Computed values

When monoclinic Pd2Ag2AuIn2 [C2/m] is calculated with r2SCAN, the real part of the dielectric constant at a wavelength of 633 nm is -11 and the imaginary part of the dielectric constant at a wavelength of 633 nm is 10.
When orthorhombic ordered ZrSe0.5S1.5 [Pmn21] is calculated with r2SCAN+rVV10, the elastic modulus c11 is 134 GPa, the elastic modulus c12 is 27.9 GPa, the elastic modulus c13 is 8.8 GPa, the elastic modulus c22 is 133 GPa, the elastic modulus c23 is 9.0 GPa and the elastic modulus c33 is 34.1 GPa.
We ran r2SCAN on trigonal Hf4In2CN [P-3m1] and found that its principal EFG component V_zz at the In site is -23.7 ×10²¹ V/m², its η_Q(In) is 0.00, its size of the In NMR quadrupolar coupling C_Q is 443 MHz, its highest nuclear quadrupole resonance frequency of indium is 73.9 MHz, its principal EFG component V_zz at the C site is 0.29 ×10²¹ V/m² and its η_Q(C) is 0.00.
We ran DD-RSH-CAM on nitrogen on the selenium site (N_{Se}) in hexagonal La3CuSiSe7 [P63] (site 6c at 0.11 0.58 0.73) (remark: further charges may be stable) and found that its ε(0/+1) − E_v is 0.35 eV, its E_c − ε(0/+1) is 2.12 eV, its ε(-1/0) − E_v is 0.88 eV and its E_c − ε(-1/0) is 1.60 eV.
We ran optB88-vdW on VReFe4 [F-43m] (remark: doubtful: it includes the strain energy of another functional's geometry) and found that its enthalpy of formation is 0.0 eV atom⁻¹.
We ran r2SCAN on tetragonal BaAgIn3 [I4mm] and found that its L* is 79, its color coordinate a* is 4, its colour coordinate b* is -2 and its metric chroma C*_ab is 5.
We ran r2SCAN on monoclinic Ti2TeS2 [P21/m] and found that its saturation magnetization is 0.026 T and its DOS spin polarization at E_F is -8 %.
When trigonal Ba6Rh2Ag [P-31m] is calculated with r2SCAN+rVV10, the cell volume per atom is 43 Å³ per atom.
When Sc4C2BiAs [P-6m2] is calculated with r2SCAN, the bare plasma frequency ω_pl is 4.59 eV, the rms electron group velocity at E_F is 7.63 ×10⁵ m/s, the interconnect figure of merit ρλ is 19.9 ×10⁻¹⁶ Ω m², the minimum unscreened plasma frequency is 0.15 eV, the maximum plasma frequency is 5.63 eV and the ρλ along the most favorable axis is 13.3 ×10⁻¹⁶ Ω m².
We ran vdW-DF2 on monoclinic Sc3S4 [C2/m] (remark: doubtful: it includes the strain energy of another functional's geometry) and found that its enthalpy of formation is -2.2 eV atom⁻¹.
We ran r2SCAN on cubic MgZnIn [F-43m] and found that its elastic modulus c11 is 89.1 GPa, its elastic modulus c12 is 36.2 GPa and its elastic modulus c44 is 33.7 GPa.
When Ce3SiN5 [I4/mcm] is calculated with r2SCAN, the Ce 5d partial density of states at the Fermi level per eV per Ce atom is 0.054, the Ce 4f partial density of states at the Fermi level per eV per Ce atom is 1.24, the Si 3p partial density of states at the Fermi level per eV per Si atom is 0.004 and the N 2p partial density of states at the Fermi level per eV per N atom is 0.007.